First-principles data

formula & space group & method & remark & net magnetisation [μB per formula unit] \\
\hline
LaYSiI & P3m1 & r²SCAN & - & 0.00 \\
LiAcSbH & P3m1 & HSE & - & 0.00 \\
YCuOSe & P4/nmm & GGA-PBE & - & 0.00 \\
L12 FeCu$_3$ & - & GGA-PBEsol & not the ground state & 2.58 \\
CrNbRuSe$_6$ & R3m & r2SCAN+rVV10 & the magnetic order is undecided & 0.00 \\
RbKFe2Si2O8 & P21 & r2SCAN+U+rVV10 & - & 0.00 \\
Co$_5$NiCu$_4$ & P3m1 & optB88-vdW & another spin order may be lower & 8.12 \\
MgBe3Se4 & I-42m & r2SCAN+rVV10 & - & 0.00 \\
SrLaWReN$_6$ & R3 & r²SCAN & - & 0.00 \\
WRh$_2$Co & Ama2 & GGA-PBEsol & another spin order may be lower & 0.62 \\
TlCu$_4$Se$_3$ & P4/mmm & r²SCAN & - & 0.00 \\
Mn(O$_2$)$_2$ & P2/m & r²SCAN & - & 3.0 \\
L10 PtFe & P4/mmm & GGA-PBE & not the ground state & 0.00 \\
CrMoO$_3$ & R3c & r2SCAN+U & - & 0.00 \\
Sr$_2$MnZn$_2$F$_{10}$ & C2/m & PBE+U & - & 0.00 \\
NdIrInAlGa$_3$ & Fmmm & r²SCAN & not the ground state & 3.22 \\
Pd5Hg2Ge & P4/mmm & GGA-PBEsol & - & 0.00 \\
V$_4$RuNi$_2$Ge$_8$ & P$\bar{4}$m2 & GGA-PBE & - & 0.00 \\
Lu$_4$(BO$_3$)$_2$(CO$_3$)$_3$ & C2/c & r²SCAN & - & 0.00 \\
TlSe & P-3m1 & r²SCAN & - & 0.00 \\
Ti$_8$VSi$_2$ & C2/m & r²SCAN & - & 0.00 \\
scandium digermanide & Cmcm & r2SCAN+rVV10 & - & 0.00 \\
Mg$_3$Si$_6$P$_8$ & P4$_3$32 & r2SCAN+rVV10 & - & 0.00 \\
NaTiO$_2$ & Fd$\bar{3}$m & r²SCAN & the magnetic order is undecided & 0.00 \\